Within r2SCAN shifted to the HSE06 gap, orthorhombic FeSi2 is found to have a calculated absorption onset relative to the band gap of 0.28 eV, an E_onset (direct absorption, α = 10/μm) of 2.02 eV, a 589 nm absorption coefficient due to k-conserving transitions of 19 per μm and a theoretical maximum power conversion efficiency of a 0.5 μm thick solar cell from direct absorption of 21.0 %. triclinic BaMo(BO3)2 in P-1 was studied in r2SCAN+U shifted to the HSE06 gap, where its calculated absorption onset relative to the band gap equals 1.41 eV, its E_onset (direct absorption, α = 10/μm) equals 4.23 eV, its 589 nm absorption coefficient due to k-conserving transitions equals 0.35 per μm and its theoretical maximum power conversion efficiency of a 0.5 μm thick solar cell from direct absorption equals 6.2 %. Within r2SCAN shifted to the HSE06 gap, monoclinic KCo5Se8 in C2/m is found to have a calculated absorption onset relative to the band gap of 0.41 eV, an E_onset (direct absorption, α = 10/μm) of 0.98 eV, a 589 nm absorption coefficient due to k-conserving transitions of 55 per μm and a theoretical maximum power conversion efficiency of a 0.5 μm thick solar cell from direct absorption of 12.9 %. Within r2SCAN+rVV10 shifted to the HSE06 gap, monoclinic PdTcI6 in C2/m is found to have a calculated absorption onset relative to the band gap of 0.20 eV, an E_onset (direct absorption, α = 10/μm) of 1.46 eV, a 589 nm absorption coefficient due to k-conserving transitions of 29 per μm and a theoretical maximum power conversion efficiency of a 0.5 μm thick solar cell from direct absorption of 26.2 %. Within r2SCAN shifted to the HSE06 gap, tetragonal ordered BeSn0.5Ge0.5As2 in I-4 is found to have a calculated absorption onset relative to the band gap of 0.72 eV, an E_onset (direct absorption, α = 10/μm) of 2.51 eV, a 589 nm absorption coefficient due to k-conserving transitions of 1.7 per μm and a theoretical maximum power conversion efficiency of a 0.5 μm thick solar cell from direct absorption of 14.5 %. K3Sr2USe6 in C2/m was studied in r2SCAN+rVV10 shifted to the HSE06 gap, where its calculated absorption onset relative to the band gap equals 0.30 eV, its E_onset (direct absorption, α = 10/μm) equals 2.86 eV, its 589 nm absorption coefficient due to k-conserving transitions equals 0.00 per μm and its theoretical maximum power conversion efficiency of a 0.5 μm thick solar cell from direct absorption equals 9.6 %. orthorhombic K2SrCdP2 in Pmc2_1 was studied in r2SCAN+rVV10 shifted to the HSE06 gap, where its calculated absorption onset relative to the band gap equals 0.06 eV, its E_onset (direct absorption, α = 10/μm) equals 2.54 eV, its 589 nm absorption coefficient due to k-conserving transitions equals 4.9 per μm and its theoretical maximum power conversion efficiency of a 0.5 μm thick solar cell from direct absorption equals 30.3 %. Gd3SbO3 in C2/m was studied in r2SCAN shifted to the HSE06 gap, where its calculated absorption onset relative to the band gap equals 0.11 eV, its E_onset (direct absorption, α = 10/μm) equals 1.44 eV, its 589 nm absorption coefficient due to k-conserving transitions equals 7.4 per μm and its theoretical maximum power conversion efficiency of a 0.5 μm thick solar cell from direct absorption equals 29.9 %. monoclinic CsLiSnSe2 in C2/m was studied in r2SCAN+rVV10 shifted to the HSE06 gap, where its calculated absorption onset relative to the band gap equals 0.09 eV, its E_onset (direct absorption, α = 10/μm) equals 3.06 eV, its 589 nm absorption coefficient due to k-conserving transitions equals 1.5 per μm and its theoretical maximum power conversion efficiency of a 0.5 μm thick solar cell from direct absorption equals 20.9 %. Within r2SCAN+U shifted to the HSE06 gap, monoclinic Mn2ZrO6 in C2/m is found to have a calculated absorption onset relative to the band gap of 0.12 eV, an E_onset (direct absorption, α = 10/μm) of 2.69 eV, a 589 nm absorption coefficient due to k-conserving transitions of 0.00 per μm and a theoretical maximum power conversion efficiency of a 0.5 μm thick solar cell from direct absorption of 10.3 %. triclinic Lu2MgFeO6 in P-1 was studied in r2SCAN+U shifted to the HSE06 gap, where its calculated absorption onset relative to the band gap equals 0.70 eV, its E_onset (direct absorption, α = 10/μm) equals 3.00 eV, its 589 nm absorption coefficient due to k-conserving transitions equals 0.00 per μm and its theoretical maximum power conversion efficiency of a 0.5 μm thick solar cell from direct absorption equals 8.1 %. Within r2SCAN+rVV10 shifted to the HSE06 gap, triclinic C30H20Cl2 in P-1 is found to have a calculated absorption onset relative to the band gap of 0.09 eV, an E_onset (direct absorption, α = 10/μm) of 2.30 eV, a 589 nm absorption coefficient due to k-conserving transitions of 0.00 per μm and a theoretical maximum power conversion efficiency of a 0.5 μm thick solar cell from direct absorption of 9.1 %. Within r2SCAN+rVV10 shifted to the HSE06 gap, monoclinic Tl3USn2Se6 in C2/m is found to have a calculated absorption onset relative to the band gap of 0.15 eV, an E_onset (direct absorption, α = 10/μm) of 2.16 eV, a 589 nm absorption coefficient due to k-conserving transitions of 9.2 per μm and a theoretical maximum power conversion efficiency of a 0.5 μm thick solar cell from direct absorption of 28.3 %. Within r2SCAN shifted to the HSE06 gap, NaAg3O2 in Ibam is found to have a calculated absorption onset relative to the band gap of 0.50 eV, an E_onset (direct absorption, α = 10/μm) of 3.65 eV, a 589 nm absorption coefficient due to k-conserving transitions of 0.68 per μm and a theoretical maximum power conversion efficiency of a 0.5 μm thick solar cell from direct absorption of 15.9 %. orthorhombic Rb4Ag2BiSb in Amm2 was studied in r2SCAN+rVV10 shifted to the HSE06 gap, where its calculated absorption onset relative to the band gap equals 0.50 eV, its E_onset (direct absorption, α = 10/μm) equals 2.28 eV, its 589 nm absorption coefficient due to k-conserving transitions equals 1.0 per μm and its theoretical maximum power conversion efficiency of a 0.5 μm thick solar cell from direct absorption equals 18.1 %. MnCl2F in C2/m was studied in r2SCAN+U shifted to the HSE06 gap, where its calculated absorption onset relative to the band gap equals 0.77 eV, its E_onset (direct absorption, α = 10/μm) equals 2.16 eV and its theoretical maximum power conversion efficiency of a 0.5 μm thick solar cell from direct absorption equals 12.0 %. Within r2SCAN shifted to the HSE06 gap+SOC, monoclinic BiAuOS in P2_1 is found to have a calculated absorption onset relative to the band gap of 0.21 eV, an E_onset (direct absorption, α = 10/μm) of 2.32 eV, a 589 nm absorption coefficient due to k-conserving transitions of 2.6 per μm and a theoretical maximum power conversion efficiency of a 0.5 μm thick solar cell from direct absorption of 23.5 %. Within r2SCAN shifted to the HSE06 gap+SOC, rhombohedral K2TlAsCl6 in R3 is found to have a calculated absorption onset relative to the band gap of 0.07 eV, an E_onset (direct absorption, α = 10/μm) of 3.32 eV, a 589 nm absorption coefficient due to k-conserving transitions of 0.00 per μm and a theoretical maximum power conversion efficiency of a 0.5 μm thick solar cell from direct absorption of 10.5 %. orthorhombic TeSe in P2_12_12_1 was studied in r2SCAN+rVV10 shifted to the HSE06 gap, where its calculated absorption onset relative to the band gap equals 0.29 eV, its E_onset (direct absorption, α = 10/μm) equals 1.75 eV, its 589 nm absorption coefficient due to k-conserving transitions equals 21 per μm and its theoretical maximum power conversion efficiency of a 0.5 μm thick solar cell from direct absorption equals 24.0 %. Within r2SCAN+rVV10 shifted to the HSE06 gap, monoclinic AgCuCl4 in C2/c is found to have a calculated absorption onset relative to the band gap of 0.07 eV, an E_onset (direct absorption, α = 10/μm) of 1.60 eV and a theoretical maximum power conversion efficiency of a 0.5 μm thick solar cell from direct absorption of 28.9 %. Within r2SCAN shifted to the HSE06 gap, rhombohedral TlZnGaO4 in R3m is found to have a calculated absorption onset relative to the band gap of 0.04 eV, an E_onset (direct absorption, α = 10/μm) of 3.57 eV, a 589 nm absorption coefficient due to k-conserving transitions of 1.9 per μm and a theoretical maximum power conversion efficiency of a 0.5 μm thick solar cell from direct absorption of 20.9 %. monoclinic RbAcVS4 in P2_1/m was studied in r2SCAN+rVV10 shifted to the HSE06 gap, where its calculated absorption onset relative to the band gap equals 0.11 eV, its E_onset (direct absorption, α = 10/μm) equals 2.24 eV, its 589 nm absorption coefficient due to k-conserving transitions equals 1.8 per μm and its theoretical maximum power conversion efficiency of a 0.5 μm thick solar cell from direct absorption equals 21.3 %. monoclinic BaW(PO4)2 in C2/m was studied in r2SCAN+U shifted to the HSE06 gap, where its calculated absorption onset relative to the band gap equals 1.80 eV, its E_onset (direct absorption, α = 10/μm) equals 4.39 eV, its 589 nm absorption coefficient due to k-conserving transitions equals 0.047 per μm and its theoretical maximum power conversion efficiency of a 0.5 μm thick solar cell from direct absorption equals 1.7 %. Within r2SCAN+U+rVV10 shifted to the HSE06 gap, trigonal RbMnRuCl6 in P312 is found to have a calculated absorption onset relative to the band gap of 0.08 eV, an E_onset (direct absorption, α = 10/μm) of 4.12 eV, a 589 nm absorption coefficient due to k-conserving transitions of 3.3 per μm and a theoretical maximum power conversion efficiency of a 0.5 μm thick solar cell from direct absorption of 12.8 %.